formula & symmetry & method & spin moment of Co [μB] \\
\hline
cubic CoSe$_{2}$ & Pa$\bar{3}$ & r²SCAN+rVV10 & 1.09 \\